Computed values

crystal & space group & theory & result \\
\hline
ErAu4 & I4/m & PBEsol, harmonic & vibrational entropy at 298 K (PBEsol) 235.0 J/(mol K); lowest phonon frequency at cell-doubling q-points (PBEsol, negative if imaginary) 41 1/cm; PBEsol wavenumber of the highest mode at q = 0 with no LO-TO correction 140 1/cm; average phonon frequency (PBEsol) 92 1/cm; zero-point vibrational energy calculated with PBEsol 17.1 meV atom⁻¹; PBEsol first phonon gap edge ratio (upper/lower, 1 if gapless) 1 \\
Cs2PdI6 & Fm-3m & PBEsol, harmonic & vibrational entropy at 298 K (PBEsol) 502.2 J/(mol K); lowest phonon frequency at cell-doubling q-points (PBEsol, negative if imaginary) 19 1/cm; PBEsol wavenumber of the highest mode at q = 0 with no LO-TO correction 201 1/cm; average phonon frequency (PBEsol) 74 1/cm; zero-point vibrational energy calculated with PBEsol 13.7 meV atom⁻¹; PBEsol first phonon gap edge ratio (upper/lower, 1 if gapless) 1.18 \\
Gd2UO6 & Immm & PBEsol, harmonic & vibrational entropy at 298 K (PBEsol) 193.5 J/(mol K); lowest phonon frequency at cell-doubling q-points (PBEsol, negative if imaginary) 67 1/cm; PBEsol wavenumber of the highest mode at q = 0 with no LO-TO correction 634 1/cm; average phonon frequency (PBEsol) 317 1/cm; zero-point vibrational energy calculated with PBEsol 58.9 meV atom⁻¹; PBEsol first phonon gap edge ratio (upper/lower, 1 if gapless) 1 \\
TbAl2Ge2 & P-3m1 & PBEsol, harmonic & vibrational entropy at 298 K (PBEsol) 161.0 J/(mol K); lowest phonon frequency at cell-doubling q-points (PBEsol, negative if imaginary) 57 1/cm; PBEsol wavenumber of the highest mode at q = 0 with no LO-TO correction 304 1/cm; average phonon frequency (PBEsol) 185 1/cm; zero-point vibrational energy calculated with PBEsol 34.4 meV atom⁻¹; PBEsol first phonon gap edge ratio (upper/lower, 1 if gapless) 1.25 \\
L21 InAg$_{2}$Pr & - & PBEsol, harmonic & vibrational entropy at 298 K (PBEsol) 191.2 J/(mol K); lowest phonon frequency at cell-doubling q-points (PBEsol, negative if imaginary) 11 1/cm; PBEsol wavenumber of the highest mode at q = 0 with no LO-TO correction 141 1/cm; average phonon frequency (PBEsol) 92 1/cm; zero-point vibrational energy calculated with PBEsol 17.2 meV atom⁻¹; PBEsol first phonon gap edge ratio (upper/lower, 1 if gapless) 1.12 \\
PrPd2H2 & P6/mmm & PBEsol, harmonic & vibrational entropy at 298 K (PBEsol) 137.5 J/(mol K); lowest phonon frequency at cell-doubling q-points (PBEsol, negative if imaginary) 52 1/cm; PBEsol wavenumber of the highest mode at q = 0 with no LO-TO correction 1316 1/cm; average phonon frequency (PBEsol) 407 1/cm; zero-point vibrational energy calculated with PBEsol 75.6 meV atom⁻¹; PBEsol first phonon gap edge ratio (upper/lower, 1 if gapless) 2.12 \\
half-Heusler PbAuEr & - & PBEsol, harmonic & vibrational entropy at 298 K (PBEsol) 138.0 J/(mol K); lowest phonon frequency at cell-doubling q-points (PBEsol, negative if imaginary) 50 1/cm; PBEsol wavenumber of the highest mode at q = 0 with no LO-TO correction 126 1/cm; average phonon frequency (PBEsol) 96 1/cm; zero-point vibrational energy calculated with PBEsol 17.9 meV atom⁻¹; PBEsol first phonon gap edge ratio (upper/lower, 1 if gapless) 1 \\
HfAuAl & P63mc & PBEsol, harmonic & vibrational entropy at 298 K (PBEsol) 106.2 J/(mol K); lowest phonon frequency at cell-doubling q-points (PBEsol, negative if imaginary) 60 1/cm; PBEsol wavenumber of the highest mode at q = 0 with no LO-TO correction 317 1/cm; average phonon frequency (PBEsol) 167 1/cm; zero-point vibrational energy calculated with PBEsol 31.1 meV atom⁻¹; PBEsol first phonon gap edge ratio (upper/lower, 1 if gapless) 1.64 \\
NpLi$_{4}$O$_{5}$ & I4/m, no. 87 & PBEsol, harmonic & vibrational entropy at 298 K (PBEsol) 190 J/(mol K); lowest phonon frequency at cell-doubling q-points (PBEsol, negative if imaginary) 75 1/cm; PBEsol wavenumber of the highest mode at q = 0 with no LO-TO correction 695 1/cm; average phonon frequency (PBEsol) 336 1/cm; zero-point vibrational energy calculated with PBEsol 62.5 meV atom⁻¹; PBEsol first phonon gap edge ratio (upper/lower, 1 if gapless) 1.05 \\
BaAgTeF & P4/nmm, no. 129 & PBEsol, harmonic & vibrational entropy at 298 K (PBEsol) 174.8 J/(mol K); lowest phonon frequency at cell-doubling q-points (PBEsol, negative if imaginary) 19 1/cm; PBEsol wavenumber of the highest mode at q = 0 with no LO-TO correction 238 1/cm; average phonon frequency (PBEsol) 117 1/cm; zero-point vibrational energy calculated with PBEsol 21.8 meV atom⁻¹; upper edge divided by lower edge of the lowest-frequency gap in the PBEsol phonon spectrum (1 if none) 1.29 \\
PrAuSb2 & P4/nmm & PBEsol, harmonic & vibrational entropy at 298 K (PBEsol) 186.4 J/(mol K); lowest phonon frequency at cell-doubling q-points (PBEsol, negative if imaginary) 26 1/cm; PBEsol wavenumber of the highest mode at q = 0 with no LO-TO correction 158 1/cm; average phonon frequency (PBEsol) 96 1/cm; zero-point vibrational energy calculated with PBEsol 17.9 meV atom⁻¹; PBEsol first phonon gap edge ratio (upper/lower, 1 if gapless) 1 \\
SrTa2O3(BO3)2 & R32 & PBEsol, harmonic & vibrational entropy at 298 K (PBEsol) 252 J/(mol K); constant-volume heat capacity at 298 K (PBEsol, harmonic approximation) 237 J/(mol K) \\
Nd2InGe2 & P4/mbm & PBEsol, harmonic & vibrational entropy at 298 K (PBEsol) 205.5 J/(mol K); lowest phonon frequency at cell-doubling q-points (PBEsol, negative if imaginary) 46 1/cm; PBEsol wavenumber of the highest mode at q = 0 with no LO-TO correction 218 1/cm; average phonon frequency (PBEsol) 119 1/cm; zero-point vibrational energy calculated with PBEsol 22.1 meV atom⁻¹; PBEsol first phonon gap edge ratio (upper/lower, 1 if gapless) 1.11 \\
CdSrAsH & P4/nmm, no. 129 & PBEsol, harmonic & vibrational entropy at 298 K (PBEsol) 129.6 J/(mol K); lowest phonon frequency at cell-doubling q-points (PBEsol, negative if imaginary) 38 1/cm; PBEsol wavenumber of the highest mode at q = 0 with no LO-TO correction 844 1/cm; average phonon frequency (PBEsol) 288 1/cm; zero-point vibrational energy calculated with PBEsol 53.6 meV atom⁻¹; PBEsol first phonon gap edge ratio (upper/lower, 1 if gapless) 3.9 \\
SmTlS$_{2}$ & R$\bar{3}$m, no. 166 & PBEsol, harmonic & vibrational entropy at 298 K (PBEsol) 164.8 J/(mol K); lowest phonon frequency at cell-doubling q-points (PBEsol, negative if imaginary) 32 1/cm; PBEsol wavenumber of the highest mode at q = 0 with no LO-TO correction 259 1/cm; average phonon frequency (PBEsol) 139 1/cm; zero-point vibrational energy calculated with PBEsol 25.8 meV atom⁻¹; PBEsol first phonon gap edge ratio (upper/lower, 1 if gapless) 1.21 \\
RuTmGe & Pnma, no. 62 & PBEsol, harmonic & vibrational entropy at 298 K (PBEsol) 108.9 J/(mol K); lowest phonon frequency at cell-doubling q-points (PBEsol, negative if imaginary) 50 1/cm; PBEsol wavenumber of the highest mode at q = 0 with no LO-TO correction 241 1/cm; average phonon frequency (PBEsol) 147 1/cm; zero-point vibrational energy calculated with PBEsol 27.3 meV atom⁻¹; PBEsol first phonon gap edge ratio (upper/lower, 1 if gapless) 1.1 \\